Simulation summary

| Formula | Space group | System | Functional | Remark | Result |
|---|---|---|---|---|---|
| Al6N3P2As | Pmm2, #25 | - | DFT (r2SCAN) | - | lattice constant a 3.056 Å; lattice constant b 4.744 Å; lattice constant c 10.28 Å; density 3.797 g/cm³; mean distance to the nearest neighbour 2.132 Å; shortest distance from Al to its first shell of neighbours 1.948 Å |
| Sc3TeS2 | P-3m1 | -0.75% biaxial strain in the (0001) plane | r2SCAN+D3(BJ) | - | lattice constant a 3.730 Å; lattice constant c 22.02 Å; density 4.088 g/cm³; mean distance to the nearest neighbour 2.666 Å; shortest distance from Te to its first shell of neighbours 2.869 Å; longest distance from Te to its first shell of neighbours 2.944 Å |
| LiLuNiSi | F-43m, #216 | - | DFT (r2SCAN) | - | lattice constant a 6.090 Å; density 7.902 g/cm³; mean distance to the nearest neighbour 2.637 Å |
| SeO2 | P21, #4 | - | r2SCAN+D3(BJ) | doubtful | lattice constant a 3.889 Å; lattice constant b 4.503 Å; lattice constant c 5.247 Å |